DFT results

Task: estimate the r²SCAN + spin-orbit coupling result for RbAg2NbCl8 [P-1].
Answer: valence spin splitting 0.00 meV, valence spin splitting coefficient α 0.00 eV Å, conduction spin splitting 0.00 meV and conduction spin splitting coefficient α 0.00 eV Å

Task: estimate the r²SCAN + spin-orbit coupling result for TlGeON [Pca21].
Answer: valence spin splitting 0.00 meV and conduction spin splitting 37 meV

Task: estimate the r²SCAN + spin-orbit coupling result for RbTl2InCl6 [R-3].
Answer: valence spin splitting 0.00 meV, valence spin splitting coefficient α 0.00 eV Å, conduction spin splitting 0.00 meV and conduction spin splitting coefficient α 0.00 eV Å

Q: What does r²SCAN + spin-orbit coupling give for Hg(PF6)I [P1]?
A: The valence spin splitting is 22 meV, the valence spin splitting coefficient α is 0.17 eV Å, the conduction spin splitting is 47 meV and the conduction spin splitting coefficient α is 0.85 eV Å.

Task: estimate the r²SCAN + spin-orbit coupling result for TiP4O12 [C2/c].
Answer: valence spin splitting 0.00 meV, valence spin splitting coefficient α 0.00 eV Å, conduction spin splitting 0.00 meV and conduction spin splitting coefficient α 0.00 eV Å

Q: What does r²SCAN + spin-orbit coupling give for CuTe2Cl [P21/c]?
A: The valence spin splitting is 0.00 meV, the valence spin splitting coefficient α is 0.00 eV Å, the conduction spin splitting is 0.00 meV and the conduction spin splitting coefficient α is 0.00 eV Å.

Q: What does r²SCAN + spin-orbit coupling give for Li3Mg2F7 [Cmc21]?
A: The valence spin splitting is 0.00 meV and the conduction spin splitting is 0.00 meV.

Q: What does r²SCAN + spin-orbit coupling give for Rb(NH3)2Cl [Ibam]?
A: The valence spin splitting is 0.00 meV, the valence spin splitting coefficient α is 0.00 eV Å, the conduction spin splitting is 0.00 meV and the conduction spin splitting coefficient α is 0.00 eV Å.

Task: estimate the r²SCAN + spin-orbit coupling result for Sr6As2PCl3 [C2/m].
Answer: valence spin splitting 0.00 meV, valence spin splitting coefficient α 0.00 eV Å, conduction spin splitting 0.00 meV and conduction spin splitting coefficient α 0.00 eV Å

Q: What does r²SCAN + spin-orbit coupling give for C2H8N8O6 [P-1]?
A: The valence spin splitting is 0.00 meV, the valence spin splitting coefficient α is 0.00 eV Å, the conduction spin splitting is 0.00 meV and the conduction spin splitting coefficient α is 0.00 eV Å.

Q: What does r²SCAN + spin-orbit coupling give for boric oxide-II?
A: The valence spin splitting is 5 meV and the conduction spin splitting is 0.00 meV.

Q: What does r²SCAN + spin-orbit coupling give for Pb8O3(B2O5)(BO3)2 [Aea2]?
A: The valence spin splitting is 0.00 meV, the conduction spin splitting is 25 meV and the conduction spin splitting coefficient α is 0.26 eV Å.

Q: What does r²SCAN + spin-orbit coupling give for C9H8INO2S [P-1]?
A: The valence spin splitting is 0.00 meV, the valence spin splitting coefficient α is 0.00 eV Å, the conduction spin splitting is 0.00 meV and the conduction spin splitting coefficient α is 0.00 eV Å.

Q: What does r²SCAN + spin-orbit coupling give for CaNb2O4 [Pbcm]?
A: The valence spin splitting is 0.00 meV, the valence spin splitting coefficient α is 0.00 eV Å, the conduction spin splitting is 0.00 meV and the conduction spin splitting coefficient α is 0.00 eV Å.

Q: What does r²SCAN + spin-orbit coupling give for rubidium hexafluorobismuthate [R-3]?
A: The valence spin splitting is 0.00 meV, the valence spin splitting coefficient α is 0.00 eV Å, the conduction spin splitting is 0.00 meV and the conduction spin splitting coefficient α is 0.00 eV Å.

Task: estimate the r²SCAN + spin-orbit coupling result for cubic K2Sn2O3.
Answer: valence spin splitting 0.00 meV, conduction spin splitting 100 meV and conduction spin splitting coefficient α 0.77 eV Å

Q: What does r²SCAN + spin-orbit coupling give for lead(II) pyrovanadate [P21/c]?
A: The valence spin splitting is 0.00 meV, the valence spin splitting coefficient α is 0.00 eV Å, the conduction spin splitting is 0.00 meV and the conduction spin splitting coefficient α is 0.00 eV Å.

Task: estimate the r²SCAN + spin-orbit coupling result for Cu2ZnF8 [P4/mcc].
Answer: valence spin splitting 0.00 meV, valence spin splitting coefficient α 0.00 eV Å, conduction spin splitting 0.00 meV and conduction spin splitting coefficient α 0.00 eV Å

Q: What does r²SCAN + spin-orbit coupling give for C24H24N2O2 [P-1]?
A: The valence spin splitting is 0.00 meV, the valence spin splitting coefficient α is 0.00 eV Å, the conduction spin splitting is 0.00 meV and the conduction spin splitting coefficient α is 0.00 eV Å.

Q: What does r²SCAN + spin-orbit coupling give for Ca2LaBiO6 [R-3]?
A: The valence spin splitting is 0.00 meV, the valence spin splitting coefficient α is 0.00 eV Å, the conduction spin splitting is 0.00 meV and the conduction spin splitting coefficient α is 0.00 eV Å.

Q: What does r²SCAN + spin-orbit coupling give for C6H13Cl2NO2PtS [P-1]?
A: The valence spin splitting is 0.00 meV, the valence spin splitting coefficient α is 0.00 eV Å, the conduction spin splitting is 0.00 meV and the conduction spin splitting coefficient α is 0.00 eV Å.

Q: What does r²SCAN + spin-orbit coupling give for Mg4Sb2O [I4/mmm]?
A: The valence spin splitting is 0.00 meV, the valence spin splitting coefficient α is 0.00 eV Å, the conduction spin splitting is 0.00 meV and the conduction spin splitting coefficient α is 0.00 eV Å.

Task: estimate the r²SCAN + spin-orbit coupling result for CsRb5Cl6 [C2/m].
Answer: valence spin splitting 0.00 meV, valence spin splitting coefficient α 0.00 eV Å, conduction spin splitting 0.00 meV and conduction spin splitting coefficient α 0.00 eV Å

Task: estimate the r²SCAN + spin-orbit coupling result for GeSi2Se6 [C2/c].
Answer: valence spin splitting 0.00 meV, valence spin splitting coefficient α 0.00 eV Å, conduction spin splitting 0.00 meV and conduction spin splitting coefficient α 0.00 eV Å